YMg9Zn3 (C2/m)
functional: r²SCAN
DOS at the Fermi level: 0.30 per eV per atom

Ca2Pt2Si (C2/c, #15)
functional: r²SCAN
DOS at the Fermi level: 0.42 per eV per atom

AuSn (Fm-3m, #225)
functional: r²SCAN
DOS at the Fermi level: 0.43 per eV per atom

HoB12 (Fm-3m)
functional: r²SCAN
DOS at the Fermi level: 0.073 per eV per atom

Zr2PtAl (Amm2, #38)
functional: r²SCAN
DOS at the Fermi level: 0.95 per eV per atom

CsAuGa2 (Cmcm, #63)
functional: r²SCAN
DOS at the Fermi level: 0.48 per eV per atom

Sr4CuAg3 (Pmm2)
functional: r²SCAN
DOS at the Fermi level: 0.59 per eV per atom

Ba2Pd4AgSn3 (P-4m2, #115)
functional: r²SCAN
DOS at the Fermi level: 0.54 per eV per atom

La2TiIr4Ga3 (P-4m2, #115)
functional: r²SCAN
DOS at the Fermi level: 0.52 per eV per atom

CrPt3Cu2 (Cmmm)
functional: r²SCAN
DOS at the Fermi level: 0.65 per eV per atom

TaNb14Rh (P4/mmm)
functional: r²SCAN
DOS at the Fermi level: 1.05 per eV per atom

NbNiZn2 (P4/mmm, #123)
functional: r²SCAN
DOS at the Fermi level: 0.53 per eV per atom

V2Co3Ru (Cmmm, #65)
functional: r²SCAN
DOS at the Fermi level: 0.74 per eV per atom

Sc4SbTe2Se (P2/m, #10)
functional: r²SCAN
DOS at the Fermi level: 0.56 per eV per atom

Nb4NiSi (I422, #97)
functional: r²SCAN
DOS at the Fermi level: 0.83 per eV per atom

CaPdAl3 (I4mm, #107)
functional: r²SCAN
DOS at the Fermi level: 0.39 per eV per atom

Ag3BiTe4 (Pmn21, #31)
functional: r²SCAN+rVV10
DOS at the Fermi level: 0.65 per eV per atom

Ho6Ni2Sn (Immm, #71)
functional: r²SCAN
DOS at the Fermi level: 0.80 per eV per atom

Rb2ZnPd3F12 (C2/m)
functional: r²SCAN
DOS at the Fermi level: 0.055 per eV per atom

La2Rh3Al9 (Cmcm, #63)
functional: r²SCAN
DOS at the Fermi level: 0.39 per eV per atom

anti-CdI2-type dititanium monoxide (P-3m1, #164)
functional: r²SCAN
DOS at the Fermi level: 0.31 per eV per atom

Hf3IrGa3 (Cmcm, #63)
functional: r²SCAN
DOS at the Fermi level: 0.51 per eV per atom

SrAu6InSb2 (Cmcm)
functional: r²SCAN
DOS at the Fermi level: 0.24 per eV per atom

Mn5Al (Cmmm)
functional: r²SCAN
DOS at the Fermi level: 0.59 per eV per atom